Calculated properties

ZnIn2Se4 (P-42m, #111), at 300 K
functional: r2SCAN+rVV10
phonon thermal conductivity in the a direction inside one 100 nm grain: 3.5 W/m·K
lattice contribution to the thermal conductivity along b within one grain of size 100 nm: 3.5 W/m·K
lattice thermal conductivity κL of an individual 100 nm crystallite along the c axis: 3.3 W/m·K

HfZrMoRh (P4mm, #99), neutral missing Hf atom (v_Hf), 32-atom cell
functional: r2SCAN+SOC
electronic density of states near the Fermi level (within about 0.4 eV): 0.769 states/eV per atom